DFT results

CaSn5Te6 [C2/m] by PBEsol -> mean distance from the Ca site to its 6 nearest neighbours 3.152 Å